Calculated properties

tetragonal CrBaSiS₄ in #82 by r²SCAN+rVV10 -> unit cell volume 342.7 Å³, number of formula units Z 2
orthorhombic CuY₂Ge₆ in #38 by PET-OMAD-S (machine-learned potential) -> unit-cell volume 340.5 Å³, number of formula units Z 2
cubic Ru₂GeSi in #225 by r²SCAN -> unit-cell volume (16 atoms) 209.0 Å³
WC-type vanadium(III) nitride by GGA-PBE -> conventional cell volume (2 atoms) 17.32 Å³
rhombohedral lithium bismuthate (LiBiO₃) in #148 by r²SCAN -> volume of the conventional unit cell (hexagonal axes, 30 atoms) 372.9 Å³
trigonal Pd₂TeSe₆ in #162 by r²SCAN (remark: doubtful: it relaxed to a cell whose proportions differ from the given one's by over 8%) -> unit cell volume (Z = 1) 198.2 Å³
tetragonal SiPd₂ in #139 by GGA-PBEsol -> conventional cell volume (6 atoms) 82.82 Å³
rhombohedral GaAlBiYO₆ in #146 by MACE-MPA-0 (machine-learned potential) -> cell volume V (hexagonal axes) 348.1 Å³, number of formula units Z 3, volume per atom 11.60 Å³